Calculated properties

monoclinic Cr1 La1 O1 Se2 in C2/m | DFT (r2SCAN) | theoretical electronic band gap 0.00 eV
La2Rh4PtSb3 in P-4m2 | DFT (r2SCAN) | theoretical electronic band gap 0.00 eV
Cs2PbBr3Cl in Immm | hybrid DFT (HSE06) | theoretical electronic band gap 2.90 eV
trigonal Mo1 Se2 Te2 V1 in P3m1 | hybrid DFT (HSE06) | theoretical electronic band gap 0.00 eV